Simulation summary

| Crystal | Space group | Theory | Remark | Result | measured |
|---|---|---|---|---|---|
| (HfO2)0.695(Ta2O5)0.198(ZrO2)0.108 glass | - | r2SCAN+rVV10 | a learned potential made the glass | density 8.579 g/cm³; Young's modulus 132.647 GPa; mean coordination of the cations 6.266; mean bond length 2.072 Å; formation energy -3.472 eV/atom | - |
| Bi2HfF11 | Ibam | DFT (r2SCAN) | - | density 6.13 g/cm³ | - |
| Ca4O5Zn | R-3m | r2SCAN+rVV10 | - | density 4.00 g/cm³; energy above competing phases 46 meV/atom; cohesive energy 5.38 eV/atom | - |
| CrIr3 | P63/mmc | DFT (r2SCAN) | - | density 18.98 g/cm³; energy above competing phases 29 meV/atom; cohesive energy 6.43 eV/atom; states at Fermi level 0.69 per eV per atom | - |
| CoMn2Ni | Cmmm | DFT-PBEsol | - | density 9.204 g/cm³; mean distance to the nearest neighbour 2.419 Å; lattice constant a 4.838 Å; lattice constant b 7.007 Å; lattice constant c 2.421 Å; mean distance from Co to its 12 nearest neighbours 2.439 Å | - |
| zincblende cadmium sulphide | - | r2SCAN+rVV10 | - | density 4.79 g/cm³; cohesive energy 2.99 eV/atom | density = 4.82 g/cm³ (cubic); CdS (P63mc): cohesive energy = 538 kJ/mol, or 2.79 eV per atom (heats of formation) |
| SrGa2O4 (strontium gallate) | Pnma | DFT (r2SCAN) | - | density 6.28 g/cm³; energy above competing phases 101 meV/atom; cohesive energy 5.05 eV/atom | - |
| glassy Ni81P19 | - | DFT (r2SCAN) | a learned potential made the glass | density 8.24 g/cm³ | - |
| P16SiSr8Zn15 | P3m1 | LAK | - | density 4.32 g/cm³; energy above competing phases 62 meV/atom; states at Fermi level 0.10 per eV per atom | - |
| MoNbZr | I4mm | DFT (r2SCAN) | - | density 8.32 g/cm³ | - |
| B6Ni21U2 | Fm-3m | DFT (r2SCAN) | - | density 10 g/cm³ | - |
| Al3BiTi4 | P4/nmm | r2SCAN+rVV10 | - | density 5.31 g/cm³; energy above competing phases 113 meV/atom; cohesive energy 4.47 eV/atom; states at Fermi level 0.58 per eV per atom | - |
| K3MoF6 (potassium hexafluoromolybdate(III)) | Fm-3m | r2SCAN+U | - | density 2.96 g/cm³; energy above competing phases 55 meV/atom | density = 3.23 g/cm³ ((NH4)3FeF6 type) |
| N2Ti3 | Fddd | DFT (r2SCAN) | - | density 5.06 g/cm³; energy above competing phases 3 meV/atom; cohesive energy 6.40 eV/atom; states at Fermi level 0.49 per eV per atom | - |
| Ca2ScY | P4mm | DFT (r2SCAN) | - | density 2.51 g/cm³ | - |
| Ge34Sb13Te23S30 glass | - | r2SCAN+rVV10 | a learned potential made the glass | density 4.70 g/cm³ | - |
| eringaite (calcium scandium silicate) | - | DFT (r2SCAN) | - | density 3.52 g/cm³; energy above competing phases -41 meV/atom; cohesive energy 6.58 eV/atom | - |
| NO7TiV | P6_3mc | r2SCAN+rVV10 | - | density 2.61 g/cm³; energy above competing phases 161 meV/atom; cohesive energy 5.28 eV/atom | - |
| TaTe5 | Cmcm | vdW-DF-cx | - | density 7.61 g/cm³; energy above competing phases 52 meV/atom; states at Fermi level 0.49 per eV per atom | - |
| Nb5CuB3 | Cmcm | DFT (r2SCAN) | - | density 7.98 g/cm³; energy above competing phases 34 meV/atom; cohesive energy 6.63 eV/atom; states at Fermi level 0.34 per eV per atom | - |
| Rh3Sc5 | P6_3/mcm | DFT (r2SCAN) | - | density 5.89 g/cm³; cohesive energy 5.34 eV/atom; states at Fermi level 0.952 per eV per atom | - |
| GaLa2Pd3Sn4 | P-4m2 | DFT (r2SCAN) | - | density 8.26 g/cm³ | - |
| Si0.87Al0.13O1.766N0.113 glass | - | r2SCAN+rVV10 | a learned potential made the glass | density 2.41 g/cm³ | - |
| Sn2MoO6 | P42/mnm | r2SCAN+U | - | density 6.63 g/cm³ | - |
| HfMn2Pt3Sb3 | Imm2 | DFT (r2SCAN) | - | density 11.01 g/cm³; energy above competing phases -14 meV/atom; cohesive energy 4.92 eV/atom; states at Fermi level 0.18 per eV per atom | - |
| AlZn7 | I4/mmm | DFT (r2SCAN) | - | density 6.89 g/cm³ | - |
| Ag16Mg7O32Po | I-4 | DFT-PBEsol | - | density 6.74 g/cm³; energy above competing phases 63 meV/atom; states at Fermi level 0.20 per eV per atom | - |
| NiPtSi4 | P4/mmm | DFT (r2SCAN) | - | density 6.977 g/cm³; mean distance to the nearest neighbour 2.381 Å; mean distance from Ni to its 8 nearest neighbours 2.361 Å; mean distance from Pt to its 8 nearest neighbours 2.479 Å | - |
| (ClO2F)2·HF | P1 | r2SCAN+rVV10 | - | density 2.24 g/cm³; energy above competing phases 24 meV/atom; cohesive energy 2.47 eV/atom | - |
| zircon-type dysprosium vanadate | - | DFT (r2SCAN) | - | density 5.79 g/cm³; energy above competing phases -203 meV/atom | - |
| Hf0.51Y0.28Al0.21O0.753N0.668 glass | - | r2SCAN+rVV10 | a learned potential made the glass | density 7.343 g/cm³; Young's modulus 126.423 GPa; mean coordination of the cations 5.413; mean bond length 2.141 Å; formation energy -2.666 eV/atom | - |
| NaO15Sr8Ta3 | P3 | DFT (r2SCAN) | - | density 5.84 g/cm³; cohesive energy 6.04 eV/atom | - |